[LDA] monoclinic Ir3Si4 in C2/m, No. 12: density of states within about 0.2 eV of the Fermi level = 0.379 states/eV per atom
[r2SCAN] hexagonal LaYZn2Ge2 in P63/mmc, No. 194: field gradient Vzz (La) = 0.95 ×10²¹ V/m², field gradient's asymmetry (La) = 0.00, quadrupole coupling size (La) = 4.72 MHz, highest NQR line (La) = 1.01 MHz, field gradient Vzz (Y) = 2.15 ×10²¹ V/m², field gradient's asymmetry (Y) = 0.00
[r2SCAN] Ag3Zn2Ga4 in P3m1: plasma frequency = 7.15 eV, rms Fermi velocity = 11.2 ×10⁵ m/s, resistivity times mean free path = 11.6 ×10⁻¹⁶ Ω m², lowest plasma frequency = 6.42 eV, highest plasma frequency = 7.50 eV, resistivity times mean free path along best axis = 10.5 ×10⁻¹⁶ Ω m²
[r2SCAN] orthorhombic ScCoB4 in Pbam, No. 55: elastic constant (C11) = 541 GPa, elastic constant (C12) = 132 GPa, elastic constant (C13) = 86.7 GPa, elastic constant (C22) = 537 GPa, elastic constant (C23) = 97.1 GPa, elastic constant (C33) = 428 GPa
[r2SCAN] monoclinic Y4CoIr3Al4(100) surface in Pm, No. 6: surface energy = 1.53 J/m2
[r2SCAN] ScSbO3 in C2/c: shear modulus = 52.4 GPa, Young's modulus = 127 GPa, Poisson ratio = 0.21, density = 5.12 g/cm³, hydrostatic bulk modulus = 69.6 GPa, universal anisotropy index = 0.34
[HSE06] Nb2Fe3Sn2 in R3m: density = 9.208 g/cm³, mean distance to the nearest neighbour = 2.558 Å, lattice constant a = 4.237 Å, lattice constant c = 20.55 Å, mean distance from the Fe site to its first shell of neighbours = 2.718 Å
[r2SCAN+SOC] orthorhombic CaLa2Zn(001) surface in Immm, No. 71, 12.3 Å thick film: work function = 2.56 eV
[r2SCAN] monoclinic Y2AuGa2 in C2/m, No. 12: elastic constant (C44) = 57.6 GPa, elastic constant (C55) = 51.3 GPa, elastic constant (C66) = 53.4 GPa, elastic constant (C15) = -0.4 GPa, elastic constant (C25) = 12.4 GPa, elastic constant (C35) = 6.6 GPa
[r2SCAN] orthorhombic Sc3AlO6 in Cmc21, No. 36: switching barrier upper bound = 187 meV/atom, polar well depth upper bound = 67.0 meV/atom, ideal switching field upper bound = 473 MV/cm, non-polar reference's energy above the crystal = 169 meV/atom
[r2SCAN+rVV10] monoclinic Bi3Se2S2 in C2/m, No. 12: reflectance (450 nm) = 48 %, reflectance (550 nm) = 44 %, reflectance (633 nm) = 38 %, reflectance (650 nm) = 37 %
[MACE-MPA-0 (machine-learned potential)] orthorhombic WMoCo2 in Cmmm, No. 65: volume = 13.0 Å³/atom
[HSE06] K3ErSb2O6 in P-3m1 (remark: 4f levels left out): calculated least direct gap = 4.28 eV, calculated band gap with spin-orbit coupling = 3.78 eV, calculated least direct gap with spin-orbit coupling = 4.20 eV
[HSE06] cubic AuCuZnAl in F-43m, No. 216: energy of formation = -0.25 eV/atom
[HSE06] tetragonal Ag5AlCl8 in I-4m2, No. 119: calculated band gap = 3.19 eV
[r2SCAN] hexagonal Hf6NbSn2 in P-62m, No. 189: mean Bader basin volume (Hf) = 18.4 Å³, mean Bader basin volume (Nb) = 26.9 Å³, mean Bader basin volume (Sn) = 30.6 Å³
[r2SCAN+rVV10] Ba2SnSbS5 in Cmc21: mean Bader charge (Ba) = 1.51 e, mean Bader charge (Sn) = 1.29 e, mean Bader charge (Sb) = 1.15 e, mean Bader charge (S) = -1.09 e
[r2SCAN+rVV10] monoclinic Sr3USc2As6 in C2/m, No. 12: mean Bader basin volume (Sr) = 19.3 Å³, mean Bader basin volume (U) = 20.1 Å³, mean Bader basin volume (Sc) = 11.7 Å³, mean Bader basin volume (As) = 34.2 Å³
[r2SCAN] monoclinic SrAu4 in C2/m, No. 12: field gradient Vzz (Sr) = 5.18 ×10²¹ V/m², field gradient's asymmetry (Sr) = 0.82, quadrupole coupling size (Sr) = 38.2 MHz, highest NQR line (Sr) = 6.00 MHz
[r2SCAN] BiSc3Te2 in P63/mmc: volume = 26.4 Å³/atom
[r2SCAN] monoclinic AlP2O6F in C2/c, No. 15: field gradient Vzz (F) = 13.2 ×10²¹ V/m², field gradient's asymmetry (F) = 0.05
[r2SCAN] monoclinic strontium tantalum oxynitride (SrTaO2N) in Cc, No. 9: elastic constant (C46) = 1.0 GPa
[SevenNet-0+D3(BJ) (machine-learned potential)] rhombohedral Sr2ScBiO6 in R-3, No. 148: lowest optical phonon at the zone centre (negative if imaginary) = -28.29 cm⁻¹
[LAK] tetragonal RbLiMgS2 in I-4m2, No. 119, in the unit cell of CsLiMgS2: calculated smallest direct gap = 3.980 eV
[HSE06] tetragonal LiZrBi in P4/nmm, No. 129: lowest optical phonon at the zone centre (negative if imaginary) = 53.91 cm⁻¹
[r2SCAN+SOC] orthorhombic Bi2SeS2 in Immm, No. 71, holes (remark: The undoped crystal's own electrons and holes change the coefficient by 10 μV/K or more up to 10¹⁹ per cm³ at 600 K and up to 10²⁰ at 900 K, and the second set's often at heavier doping and lower temperature too. Those values, of which some even have their sign reversed, hang on the gap, and on giving electrons and holes the same relaxation time. r2SCAN usually makes a gap too narrow. HSE06 gives these bands a gap of 0.41 eV): Seebeck coefficient at 900 K (doping 1e+18 per cm³) = -57 μV/K, Seebeck coefficient at 900 K (doping 1e+19 per cm³) = 50 μV/K, Seebeck coefficient at 900 K (doping 1e+20 per cm³) = 246 μV/K, Seebeck coefficient at 900 K (doping 1e+21 per cm³) = 104 μV/K
[r2SCAN+U] cubic Rb4SrNp3O12 in Im-3m, No. 229: mean Bader charge (Rb) = 0.85 e, mean Bader charge (Sr) = 1.65 e, mean Bader charge (Np) = 2.83 e, mean Bader charge (O) = -1.13 e
[r2SCAN] tetragonal Zn5SeS4 in I-4m2, No. 119 (remark: signs depend on the cell's orientation): electrons' part of the Pockels coefficient (r13) = 1.49 pm/V, electrons' part of the Pockels coefficient (r51) = 1.49 pm/V
[r2SCAN] C15 ZrIr2: states at the Fermi level per eV per atom of its element (Zr 4d) = 0.89, states at the Fermi level per eV per atom of its element (Ir 5d) = 0.70
[r2SCAN] hexagonal Sr6Sn2Si in P-62m, No. 189: mean Bader charge (Sr) = 1.27 e, mean Bader charge (Sn) = -2.51 e, mean Bader charge (Si) = -2.59 e
[r2SCAN] orthorhombic MgPd2P in Pnma, No. 62: volume = 15.5 Å³/atom
[r2SCAN] Cu2MgSiSe4 in Pmn21, self-trapped hole (remark: no self-trapped carrier was found): trapping energy = 0.00 eV